DFT results

r2SCAN+rVV10 predicts that a self-trapped electron in MgCdTe2 (space group R3m) (remark: no self-trapped carrier was found) has a trapping energy of 0.00 eV.
r²SCAN gives a hole trapped by its own lattice distortion in Ba8In8O19 (space group Cm) a trapping energy of 0.62 eV, a level above valence band of 1.40 eV and a distortion energy of 0.78 eV.
r²SCAN predicts that a self-trapped hole in SrCuSeF (space group P4/nmm) (remark: no self-trapped carrier was found) has a trapping energy of 0.00 eV.
r²SCAN predicts that a hole trapped by its own lattice distortion in Ca3Ge4 (space group P63/m) (remark: no self-trapped carrier was found) has a trapping energy of 0.00 eV.
r²SCAN predicts that a hole trapped by its own lattice distortion in BaAl4O7 (space group Pmn21) has a trapping energy of 1.15 eV, a level above valence band of 2.67 eV and a distortion energy of 1.52 eV.
r²SCAN predicts that an excess electron self-trapped as a small polaron in Zr2Pt2GaSb (space group I-42d) (remark: no self-trapped carrier was found) has a trapping energy of 0.00 eV.
r²SCAN gives an excess electron self-trapped as a small polaron in tetragonal potassium borohydride (remark: no self-trapped carrier was found) a trapping energy of 0.00 eV.
r²SCAN gives a hole trapped by its own lattice distortion in K7BaY2B15O30 (space group R32) a trapping energy of 1.22 eV, a level above valence band of 2.80 eV, a distortion energy of 1.58 eV and a hopping barrier of 0.60 eV.
r²SCAN predicts that an excess electron self-trapped as a small polaron in ScInS2 (space group R-3m) (remark: no self-trapped carrier was found) has a trapping energy of 0.00 eV.